Within r²SCAN, Nb2SrBa3O9 (space group P63/mmc) (remark: has imaginary modes) is found to have a most imaginary phonon frequency of -117 cm-1 and a highest phonon frequency of 839 cm-1.